| Crystal | Symmetry | System | Theory | Result |
|---|---|---|---|---|
| defect chalcopyrite CdAl2S4 | I-4 | electrons | r2SCAN with spin–orbit coupling | thermopower at 300 K for a doping level of 1e+18 cm⁻³ -336 μV K⁻¹; thermopower at 300 K for a doping level of 1e+19 cm⁻³ -154 μV K⁻¹; thermopower at 300 K for a doping level of 1e+20 cm⁻³ -43 μV K⁻¹ |
| AgScF$_4$ | P2$_1$/c | electrons as charge carriers | HSE06 with spin–orbit coupling | thermopower at 300 K for a doping level of 1e+18 cm⁻³ -435 μV K⁻¹; thermopower at 300 K for a doping level of 1e+19 cm⁻³ -242 μV K⁻¹; thermopower at 300 K for a doping level of 1e+20 cm⁻³ -85 μV K⁻¹ |
| ZnBe$_3$Se$_4$ | P$\bar{4}$3m | mobile holes (h⁺) | r2SCAN with spin–orbit coupling | thermopower at 300 K for a doping level of 1e+18 cm⁻³ 509 μV K⁻¹; thermopower at 300 K for a doping level of 1e+19 cm⁻³ 314 μV K⁻¹; thermopower at 300 K for a doping level of 1e+20 cm⁻³ 140 μV K⁻¹; thermopower at 300 K for a doping level of 1e+21 cm⁻³ 47 μV K⁻¹ |
| Rb$_2$Sr(SeO$_4$)$_2$ | R$\bar{3}$m | electrons as charge carriers | r2SCAN with spin–orbit coupling | thermopower at 300 K for a doping level of 1e+18 cm⁻³ -410 μV K⁻¹; thermopower at 300 K for a doping level of 1e+19 cm⁻³ -219 μV K⁻¹; thermopower at 300 K for a doping level of 1e+20 cm⁻³ -72 μV K⁻¹ |